DFT results

r²SCAN+D3(BJ) run on C10H10AuN2Se8 (P-1) finished: unit cell volume (62 atoms) = 919.6 Å³
r2SCAN run on LiCoPtS4 (Imma) finished: unit cell volume = 480.2 Å³, number of formula units Z = 4
rMS-RPBEl run on moncheite (PtTe2) finished: unit cell volume (3 atoms) = 74.22 Å³, volume per atom = 24.74 Å³
r2SCAN run on YNi3Si2 (C2/m) finished: unit cell volume (Z = 6) = 501.1 Å³
r2SCAN run on Sr4Pd3P (Pmm2) finished: unit cell volume = 218.8 Å³, number of atoms in the cell = 8, volume per atom = 27.35 Å³
PET-OMat-S (machine-learned potential) run on SrAg2GeSi (I4mm) finished: unit cell volume = 212.7 Å³, number of formula units Z = 2
r2SCAN run on AgZn3Ga12 (C2/m) finished: unit cell volume (Z = 2) = 561.6 Å³, volume per atom = 17.55 Å³
r2SCAN run on Ag5Ga6O12 (Pmmn) finished: unit cell volume = 563.5 Å³, number of atoms in the cell = 46
PBE run on shandite-type Ni3Sn2S2 (R-3m) finished: unit cell volume (hexagonal axes, 21 atoms) = 353.3 Å³
r2SCAN run on Cs3La3Te5S (Cm) finished: unit cell volume (Z = 2) = 1011 Å³
PET-OMAD-S (machine-learned potential) run on In6NP4As (P3m1) finished: unit cell volume = 289.5 Å³, number of atoms in the cell = 12
AM05 run on MgAu3 (Pm-3m) finished: unit cell volume = 68.72 Å³, number of formula units Z = 1
r2SCAN run on CaAg2SnTe4 (I-42m) finished: unit cell volume = 575.6 Å³, number of formula units Z = 2
r2SCAN run on BaCaNH (P4/nmm) finished: unit cell volume = 163.4 Å³, number of atoms in the cell = 8
PBEsol run on SnSi7 (Amm2) finished: unit cell volume = 346.1 Å³, number of formula units Z = 2
PET-OMAD-S+D3(BJ) (machine-learned potential) run on BiSbSe3 (R3m) finished: unit cell volume (hexagonal axes) = 385.2 Å³, number of formula units Z = 3